Computed values

Sc$_{2}$MgAlC$_{4}$ (Immm) | r2SCAN | net magnetic moment μ: 0.00 μ_B/atom
Li2SeBr6 (R-3) | r2SCAN+rVV10 | net magnetic moment μ: 0.00 μ_B/atom